DFT results

r²SCAN + spin-orbit coupling predicts that electrons in TaNiP2 (Pnma) (remark: The undoped crystal's own electrons and holes change the coefficient by 10 μV/K or more up to 10²¹ per cm³ at 300 K, up to 10²¹ at 600 K and up to 10²¹ at 900 K, and the second set's often at heavier doping and lower temperature too. Those values, of which some even have their sign reversed, hang on the overlap, and on giving electrons and holes the same relaxation time. r2SCAN can close a real gap) has a S (300 K, doping 1e+21 cm⁻³) of 9 uV/K.

r²SCAN + spin-orbit coupling predicts that p-type carriers in ScAuSrSe3 (P2_1/m) (remark: The undoped crystal's own electrons and holes change the coefficient by 10 μV/K or more up to 10¹⁹ per cm³ at 300 K, up to 10²⁰ at 600 K and up to 10²⁰ at 900 K, and the second set's often at heavier doping and lower temperature too. Those values, of which some even have their sign reversed, hang on the gap, and on giving electrons and holes the same relaxation time. r2SCAN usually makes a gap too narrow. HSE06 gives these bands a gap of 0.50 eV) has a S (600 K, doping 1e+18 cm⁻³) of -7 uV/K, a S (600 K, doping 1e+19 cm⁻³) of 29 uV/K, a S (600 K, doping 1e+20 cm⁻³) of 134 uV/K and a S (600 K, doping 1e+21 cm⁻³) of 27 uV/K.

HSE06+BSE predicts that Na2AuGaF6 (C2/m) (+1% biaxial strain in the (100) plane, other dimensions held) has an EB of the lowest-lying direct exciton of 3.184 eV.

r²SCAN predicts that GaZnBaGe2 (I-4m2) has an unscreened Drude plasma frequency ħω_p of 4.23 eV, a lowest principal unscreened plasma frequency of 2.02 eV, a first (lowest) plasmon energy of 12.43 eV, a solar absorptance αs (opaque) of 41 %, a visible light transmittance of a 10 nm film of 15 % and a spectral width of the indefinite-permittivity range of 0.13 eV.

HSE06 gives a defect pair of C at the Al position and Ge at the Al position in α-Al2O3 (R-3c) a metastable ε(0/−1) − Ev of 5.38 eV and a metastable Ec − ε(0/−1) of 2.72 eV.

r²SCAN+U gives Nb2MnBa3O9 (P-3m1) (T = 300 K) a median phonon MFP for thermal transport of 10 nm, a κ-weighted median phonon speed of 2.7 km s⁻¹ and a median τph (heat carriers) of 4.6 ps.

HSE06 predicts that the (310) face of AgC6F5 (Cmcm) (outermost layer F (out of C2F2), subsurface F (out of C2F2), C, CF (out of C2F), F, C (out of C2F), F, C2F (out of C2F2), C, 2 Ag, C, C2F (out of C2F2) and C, from the bulk band edges) has a CBM depth below vacuum of 3.18 eV.

WC predicts that rock-salt RbF (Fm-3m) (+2% [001] uniaxial strain, lateral dimensions fixed) has an average electron effective mass of 0.47 m_0.

r²SCAN+U+rVV10 predicts that TcCoCl6 (C2/m) has an average electron effective mass of 33.00 m_0.

r²SCAN+rVV10 gives ULaK2Te4 (P2/m) a Nv at 300 K of 1.5e+20 per cm³, a separation of the two highest valence bands in the VBM spin channel of 0.04 eV and an energy distance to the opposite-spin VBM of 1.49 eV.

HSE06 predicts that Mg2LaZn4 (I4/mmm) has a density of states within about 0.4 eV of the Fermi energy of 0.382 states/eV per atom.

HSE06 gives KHAs2O6 (P2_1/c) a calculated Eg of 5.12 eV.

r²SCAN+rVV10 predicts that the (010) face of CdSrK2Sb2 (Pmc2_1) has a surface ionisation energy of 2.02 eV.

r²SCAN + spin-orbit coupling predicts that holes in cubic RbCdF3 (Pm-3m) has a maximum PF/τ at 300 K of 35 ×10¹⁰ W/(m K² s), a maximum PF/τ at 600 K of 64 ×10¹⁰ W/(m K² s) and a maximum PF/τ at 900 K of 87 ×10¹⁰ W/(m K² s).

r²SCAN+rVV10 gives a neutral Bi vacancy defect in Bi2Se2S (R-3m) (in the bismuth-rich limit) (remark: ends as Se on Bi's site beside a vacancy of Se) an unrelaxed defect formation energy of 3.59 eV.

r²SCAN+rVV10 predicts that C5H10N2O6 (P21) has a shear modulus G of 4.5 GPa, an E of 12.3 GPa, a Poisson's coefficient ν of 0.37, a crystal density of 1.64 g/cc, a modulus of hydrostatic compression of 15.8 GPa and a universal anisotropy index A^U of 7.7.